Crystal; Symmetry; Theory; C_abs/V of a small sphere in water (400–700 nm) [μm²/μm³]; C_abs/V of a small sphere in water (700–1350 nm) [μm²/μm³]
EuPt4Ag; F-43m, #216; r2SCAN; 18; 4.4